At the PBEsol+DMFT level, RhZn2Ga (space group P63/mmc) shows an electronic specific heat coefficient of 4.152 mJ/(mol K²). According to r2SCAN+DMFT at 600 K with a fixed double counting, tetragonal MnFeAl (space group P4/nmm) has a percentage of magnetic-ion-derived states at the poorer edge of the DMFT gap Eg, reported as 0 if Eg is zero or set by a wide band of 0.00 % and an electronic heat capacity coefficient by DMFT of 37.14 mJ/(mol K²).